Calculated properties

Crystal	Space group	Theory	Debye characteristic temperature [K]	observed
β-lead(II) fluoride	-	r2SCAN0	236	Debye temperature = 219 K (cubic)
rock-salt KBr	Fm-3m	HSEsol	176	Debye temperature = 185 K (calorimetric)
barium (Ba)	Im-3m	HSE06+D3	108	Debye temperature = 110 K (bcc)
cubic KTO	-	HSE06+D3	635	Debye temperature = 594 K (cubic perovskite, from elastic constants, low-temperature limit)
monoclinic GaTe	C2/m	HSEsol	166	Debye temperature = 158 K (monoclinic)